{"formula": "TlBi2Cl7", "sg": "P-1", "case": "(100) surface, ending in Cl over Tl (out of TlCl) and Cl, from the bulk band edges", "xc": "DFT-HSE06", "surface ionisation energy [eV]": 7.80}
{"formula": "Sr6YFe(BO3)6", "sg": "R-3", "case": "(11-20) surface, ending in SrO over Sr, from the bulk band edges", "xc": "r²SCAN+U", "surface ionisation energy [eV]": 4.16}
{"formula": "MoSeS", "sg": "P-3m1", "case": "(0001) surface, ending in S over Mo, from the bulk band edges", "xc": "DFT-HSE06", "surface ionisation energy [eV]": 5.77}
{"formula": "tetragonal GaAgGeSe₄ (001)", "sg": "I-4", "case": "terminated by 2 Se, with AgGa beneath, from the bulk band edges", "xc": "DFT-HSE06", "surface ionisation energy [eV]": 6.37}
{"formula": "La3CrN5", "sg": "I4/mcm", "case": "(112) surface, ending in half a plane of La over N, from the bulk band edges", "xc": "DFT-HSE06", "surface ionisation energy [eV]": 2.25}
{"formula": "cubic ordered In₀.₂₅Al₀.₇₅As (100)", "sg": "P-43m", "case": "terminated by In (out of InAl), with 2 As beneath, from the bulk band edges", "xc": "DFT-HSE06", "surface ionisation energy [eV]": 4.97}
{"formula": "trigonal LaRb₃Sb₂O₆ (0001)", "sg": "P-3m1", "xc": "DFT-r2SCAN", "surface ionisation energy [eV]": 3.74}
{"formula": "KBiP2S7", "sg": "P21/c", "case": "(010) surface, ending in S over KS, from the bulk band edges", "xc": "DFT-HSE06", "surface ionisation energy [eV]": 6.25}